DFT results

When ZrPd9Al2 in P4/mmm is calculated with DFT (r2SCAN), the CIE 1976 lightness is 83, the CIELAB red-green coordinate a* is -4, the CIE 1976 b* coordinate is 0.00 and the C* (CIELAB color) is 4.
When CaSb in P-62m is calculated with r²SCAN+rVV10, the calcium 3d density of states at the Fermi energy per eV per calcium atom is 0.091, the antimony 5s density of states at the Fermi energy per eV per antimony atom is 0.023 and the antimony 5p density of states at the Fermi energy per eV per antimony atom is 0.26.
We ran r²SCAN+rVV10 on vacancy-ordered double perovskite Rb2TiCl6 and found that its Ti–Cl nearest-neighbor distance is 2.35 Å and its Rb–Cl nearest-neighbor distance is 3.48 Å.
When Ba3YInS6 in R-3c is calculated with r²SCAN+rVV10, the In–S nearest-neighbor distance is 2.63 Å, the Y–S nearest-neighbor distance is 2.76 Å and the Ba–S nearest-neighbor distance is 3.16 Å.
We ran DFT (r2SCAN) on BiMg2InO6 in R3 and found that its ratio of bulk modulus to shear modulus is 1.87, its longitudinal speed of sound is 6.17 km s⁻¹, its transverse speed of sound is 3.45 km s⁻¹, its Debye velocity is 3.84 km s⁻¹, its Debye temp. is 503 K and its κph,min is 1.4 W/(m·K).
We ran PET-OMat-S (machine-learned potential) on B19′ NiTi (+3.6% shear strain between [100] and [010]) and found that its lowest Γ-point phonon frequency excluding acoustic modes (imaginary reported as negative) is 147.2 1/cm.
We ran r²SCAN+rVV10 on a neutral zinc vacancy in Cd3ZnTe4 in I-42m (Zn-rich) and found that its ΔEf is 2.65 eV.
When Zn2ScNO2 in Cmc21 is calculated with DFT (r2SCAN), the lowest Γ-point phonon frequency excluding acoustic modes (imaginary reported as negative) is 121.3 1/cm.
We ran r²SCAN+rVV10 on Rb6Sn5I6F10 in C2/m and found that its average vibrational frequency of the rubidium atoms is 76 1/cm, its average vibrational frequency of the tin atoms is 110 1/cm, its average vibrational frequency of the iodine atoms is 56 1/cm and its average vibrational frequency of the fluorine atoms is 238 1/cm.
We ran DFT (r2SCAN) on CuTeF6 in P-1 and found that its ratio of bulk modulus to shear modulus is 0.99, its longitudinal speed of sound is 2.96 km s⁻¹, its transverse speed of sound is 1.94 km s⁻¹, its Debye velocity is 2.13 km s⁻¹, its Debye temp. is 260 K and its κph,min is 0.64 W/(m·K).
We ran DFT (r2SCAN) on HfTi2Ni2 in P4/mbm and found that its average Bader charge of Hf is 0.68 e, its average Bader charge of Ti is 1.23 e and its average Bader charge of Ni is -1.57 e.
When cubic GaSb (110)/tetragonal CuAlTe2 (110), lattice match 4 is calculated with r²SCAN+rVV10, the separation work is 0.55 J m-2, the shortest interfacial contact distance is 2.32 Å and the interface dipole is -0.08 eV.